Q: What does vdW-DF3-opt2 give for CsCl-type RuAl (+1.5% biaxial strain in the (110) plane, other dimensions held) (remark: without LO-TO splitting)?
A: The ω$_{max}$(Γ) is 304 cm^-1.